| crystal | symmetry | system | method | remark | result |
|---|---|---|---|---|---|
| orthorhombic germanium telluride | #62 | - | HSE06 + spin-orbit coupling | - | 300 K conductivity-to-relaxation-time ratio (undoped) 0.00027 ×10¹⁸ per Ω m s; 600 K conductivity-to-relaxation-time ratio (undoped) 0.075 ×10¹⁸ per Ω m s; 900 K conductivity-to-relaxation-time ratio (undoped) 0.63 ×10¹⁸ per Ω m s |
| monoclinic Rb$_{3}$CaCe$_{2}$Se$_{6}$ | #12 | - | r2SCAN+rVV10 | - | highest spin moment in any atom-centred sphere 0.59 μB |
| tetragonal NpAsTe | #129 | +2% uniaxial strain along [001] | hybrid DFT (HSE06) | - | net spin moment 1.16 μB per atom |
| monoclinic Y$_{4}$GeTe$_{2}$Se | #10 | - | r2SCAN+rVV10 | - | C44 60.5 GPa; C55 59.3 GPa; C66 46.4 GPa; C15 -21.4 GPa; C25 21.8 GPa; C35 0.4 GPa |
| C16H12CuN4O4 | C2/c | - | r2SCAN+rVV10 shifted to the HSE06 gap | - | direct absorption edge (α = 1 μm⁻¹) 3.54 eV; calculated offset of the absorption onset above the band gap 0.04 eV; direct absorption edge (α = 10 μm⁻¹) 5.60 eV; direct optical absorption coefficient α at λ = 589 nm 0.00 per μm; ideal solar conversion efficiency of a 0.5 micron thick PV cell without phonon-assisted absorption 0.9 % |
| Gd4PtHg2Ga | Pmmm | -2.25% uniaxial strain along [010] | hybrid DFT (HSE06) | - | calculated energy gap 0.00 eV |
| orthorhombic chromium(III) oxychloride | #59 | nanosheet, 1 layer | r2SCAN+rVV10 | - | cleaving energy 0.25 J/m^2 |
| monoclinic cesium uranyl chloride | #12 | negative charge carriers (e⁻) | r2SCAN + spin-orbit coupling | The electrons are so heavy that they may hop rather than move in bands, which the calculation assumes | maximum PF/τ at room temperature 1.1 ×10¹⁰ W/(m K² s); maximum PF/τ at 600 K 0.63 ×10¹⁰ W/(m K² s); maximum PF/τ at 900 K 0.47 ×10¹⁰ W/(m K² s) |